Computed values

1. Rb3YAc2O6 (C2/m): DFT-r2SCAN mean Bader charge (Rb) 0.80 e, mean Bader charge (Y) 2.18 e, mean Bader charge (Ac) 2.17 e, mean Bader charge (O) -1.49 e
2. Co8Ga (I4/mmm): DFT-r2SCAN shear modulus 90.1 GPa, Young's modulus 235 GPa, Poisson ratio 0.30, density 8.99 g/cm³, hydrostatic bulk modulus 197 GPa, universal anisotropy index 1.8
3. MoSb2O6 (P-1), n-type conduction: r²SCAN+SOC Seebeck coefficient at 300 K (doping 1e+18 per cm³) -576 μV/K, Seebeck coefficient at 300 K (doping 1e+19 per cm³) -378 μV/K, Seebeck coefficient at 300 K (doping 1e+20 per cm³) -181 μV/K, Seebeck coefficient at 300 K (doping 1e+21 per cm³) -28 μV/K
4. Cs2LiGdCl6 elpasolite: r²SCAN+rVV10 energy above hull 0.0 meV/atom, cohesive energy 4.05 eV/atom, density 3.76 g/cm³
5. Ni4AgIn (F-43m): DFT-r2SCAN interband ε2 (3 eV) 7.6, interband ε2 (5 eV) 4.6
6. BaCaPd2Ga2 (P-3m1): DFT-r2SCAN plasma frequency 4.51 eV, rms Fermi velocity 6.24 ×10⁵ m/s, resistivity times mean free path 17.2 ×10⁻¹⁶ Ω m², lowest plasma frequency 1.56 eV, highest plasma frequency 5.41 eV, resistivity times mean free path along best axis 12.2 ×10⁻¹⁶ Ω m²
7. Sr8PtBi5 (I-4): r²SCAN+rVV10 mean Bader charge (Sr) 1.36 e, mean Bader charge (Pt) -1.66 e, mean Bader charge (Bi) -1.84 e
8. C13H14FNO6 (P-1): DFT-r2SCAN r2SCAN gap without the coupling 2.67 eV